{"formula": "Cu2Pd9Zr", "sg": "P4/mmm", "xc": "r2SCAN", "conventional cell volume (12 atoms) [Å³]": 178.0}
{"formula": "CdGeO6Te", "sg": "P312", "xc": "MACE-MPA-0 (machine-learned potential)", "unit cell volume [Å³]": 112.6, "number of atoms in the cell": 9}
{"formula": "Ti3VRu8Ni4", "sg": "I4/mmm", "xc": "PET-OMat-S (machine-learned potential)", "unit cell volume (32 atoms) [Å³]": 424.1, "volume per atom [Å³]": 13.25}
{"formula": "Co5Ni6Pt", "sg": "Cmmm", "xc": "r2SCAN", "unit cell volume (24 atoms) [Å³]": 265.9}
{"formula": "F5IPb3", "sg": "Cm", "xc": "PBE", "conventional cell volume [Å³]": 401.9, "number of atoms in the cell": 18}
{"formula": "Mo2S4Se3TeV2", "sg": "Pm", "xc": "rev-vdW-DF2", "cell volume V [Å³]": 232.6, "number of formula units Z": 1}
{"formula": "F6NO2V", "sg": "C2/m", "xc": "r2SCAN+D3(BJ)", "remark": "doubtful", "unit cell volume (20 atoms) [Å³]": 243.3, "volume per atom [Å³]": 12.17}
{"formula": "Fe2Si2Zr", "sg": "I4/mmm", "xc": "PBE", "unit cell volume [Å³]": 138.8, "number of atoms in the cell": 10}
{"formula": "IrRu", "sg": "P-6m2", "xc": "PBEsol", "unit-cell volume (8 atoms) [Å³]": 109.6, "volume per atom [Å³]": 13.70}
{"formula": "ClCs2I5Sn", "sg": "I4mm", "xc": "MACE-MPA-0 (machine-learned potential)", "unit-cell volume [Å³]": 839.4, "number of formula units Z": 2}
{"formula": "Cu2InGaO4", "sg": "P-6m2", "xc": "BEEF-vdW", "cell volume [Å³]": 208.6, "number of formula units Z": 2}
{"formula": "I3LiMn", "sg": "P6_322", "xc": "r2SCAN+U+rVV10", "volume of the conventional unit cell [Å³]": 302.1, "number of formula units Z": 2}
{"formula": "GaAlIn2As2PSb", "sg": "Pm", "xc": "r2SCAN", "volume of the unit cell [Å³]": 211.7, "number of atoms in the cell": 8}
{"formula": "NiZnIn2", "sg": "P-3m1", "xc": "PBEsol", "volume of the unit cell [Å³]": 75.03, "number of formula units Z": 1}
{"formula": "Ta2W3Ni", "sg": "R-3m", "xc": "PBEsol", "conventional cell volume (hexagonal axes, Z = 3) [Å³]": 285.5}
{"formula": "Sc5Sb3PSe", "sg": "Cm", "xc": "PBEsol", "conventional cell volume [Å³]": 444.9, "number of atoms in the cell": 20}
{"formula": "Ca2O5SiSr", "sg": "I4/mcm", "xc": "r2SCAN", "unit cell volume (Z = 4) [Å³]": 456.8, "volume per atom [Å³]": 12.69}
{"formula": "monoclinic wolframite-type CuO4W", "sg": "P2/c", "xc": "PBEsol", "unit cell volume [Å³]": 129.2, "number of atoms in the cell": 12}
{"formula": "Rb2GeIr3O12", "sg": "R-3m", "xc": "r2SCAN", "unit cell volume (hexagonal axes, Z = 3) [Å³]": 751.7, "volume per atom [Å³]": 13.92}
{"formula": "AlCrMn", "sg": "I4mm", "xc": "PBEsol", "conventional cell volume [Å³]": 69.96, "number of formula units Z": 2, "volume per atom [Å³]": 11.66}
{"formula": "AgCdY2", "sg": "P4/mmm", "xc": "WC", "unit-cell volume [Å³]": 94.16, "number of formula units Z": 1}
{"formula": "GaSc2Zn", "sg": "P4/mmm", "xc": "r2SCAN", "unit cell volume (4 atoms) [Å³]": 73.94, "volume per atom [Å³]": 18.48}
{"formula": "RhS2Te", "sg": "R-3m", "xc": "PBEsol", "volume of the unit cell (hexagonal axes) [Å³]": 247.5, "number of atoms in the cell": 12, "volume per atom [Å³]": 20.63}
{"formula": "Ge4Hf2TiZr3", "sg": "Amm2", "xc": "PBEsol", "cell volume V [Å³]": 364.0, "number of formula units Z": 2}